Computed values

With r2SCAN+rVV10, we obtain for Na4UZr3Te8 (R-3m) an EF-referenced center of mass of the occupied Te 5s partial DOS of -11.86 eV, a number of 5p electrons per tellurium atom in filled states of 4.7 and an EF-referenced center of mass of the occupied Te 5p partial DOS of -3.50 eV.

Calculations on As2 La4 Se1 Sn1 (P2/m, No. 10) with r2SCAN+rVV10 yield an EF-referenced center of mass of the occupied Se 4p partial DOS of -3.57 eV.

With r2SCAN+rVV10, we obtain for Cu1 Sb1 Se3 Tl1 (P2_1/m, No. 11) an EF-referenced center of mass of the occupied Sb 5s partial DOS of -8.69 eV, a number of 5p electrons per antimony atom in filled states of 2.5, a number of 4p electrons per selenium atom in filled states of 4.5 and an EF-referenced center of mass of the occupied Se 4p partial DOS of -2.86 eV.

With r2SCAN+rVV10, we obtain for SnBiAs (C2/m) an EF-referenced center of mass of the occupied Bi 6p partial DOS of -2.44 eV, a number of 4s electrons per arsenic atom in filled states of 1.7, an EF-referenced center of mass of the occupied As 4s partial DOS of -10.47 eV, a number of 4p electrons per arsenic atom in filled states of 3.5 and an EF-referenced center of mass of the occupied As 4p partial DOS of -2.70 eV.

With r2SCAN+rVV10, we obtain for Bi4 Ca2 Ga1 (I4/mmm, No. 139) an EF-referenced center of mass of the occupied Bi 6p partial DOS of -2.46 eV.

With r2SCAN+rVV10, we obtain for Cs1 Se2 U1 (R-3m, No. 166) an EF-referenced center of mass of the occupied Se 4p partial DOS of -3.53 eV.

Calculations on Br1 H1 Pa1 Se1 (R3m, No. 160) with r2SCAN+rVV10 yield an EF-referenced center of mass of the occupied Se 4p partial DOS of -3.15 eV, a number of 4p electrons per bromine atom in filled states of 5.1 and an EF-referenced center of mass of the occupied Br 4p partial DOS of -5.07 eV.

With r2SCAN+rVV10, we obtain for GeTaTe4 (Cmc21) an EF-referenced center of mass of the occupied Te 5s partial DOS of -11.59 eV, a number of 5p electrons per tellurium atom in filled states of 4.1 and an EF-referenced center of mass of the occupied Te 5p partial DOS of -3.31 eV.

Calculations on Ag2 Br6 Cu1 Pb1 (P1, No. 1) with r2SCAN+U+rVV10 yield an EF-referenced center of mass of the occupied Cu 3d partial DOS of -3.24 eV, a number of 4p electrons per bromine atom in filled states of 5.5 and an EF-referenced center of mass of the occupied Br 4p partial DOS of -2.65 eV.

Calculations on Bi1 Hf1 Se1 (P3m1, No. 156) with r2SCAN+rVV10 yield an EF-referenced center of mass of the occupied Se 4p partial DOS of -3.70 eV.

With r2SCAN, we obtain for Cu13 Ge3 Mo1 S16 (P-43n, No. 218) an EF-referenced center of mass of the occupied Mo 4d partial DOS of -4.31 eV, a number of 3p electrons per sulfur atom in filled states of 4.7 and an EF-referenced center of mass of the occupied S 3p partial DOS of -4.23 eV.

With r2SCAN, we obtain for half-Heusler YbPtSb an EF-referenced center of mass of the occupied Sb 5s partial DOS of -9.52 eV, a number of 5p electrons per antimony atom in filled states of 3.4 and an EF-referenced center of mass of the occupied Sb 5p partial DOS of -2.89 eV.